Calculated properties

Q: What does r²SCAN give for Ag₃V₄S₈ [Cm]?
A: The energy above hull is 7 meV/atom, the cohesive energy is 4.26 eV/atom and the density is 4.65 g/cm³.

Task: estimate the r2SCAN+rVV10 result for Ba4TiBi4 [P-43n].
Answer: energy above hull 5 meV/atom, cohesive energy 3.68 eV/atom, density 6.31 g/cm³ and formation energy with spin-orbit coupling -0.994 eV/atom